[PET-OMat-S (machine-learned potential)] BeCu2GeS4 [I-4, No. 82]: unit cell volume = 279.7 Å³, number of formula units Z = 2, volume per atom = 17.48 Å³
[DFT (r2SCAN)] Lu3Mn3Ga2Si [P-62m]: unit-cell volume = 168.8 Å³, number of atoms in the cell = 9, volume per atom = 18.75 Å³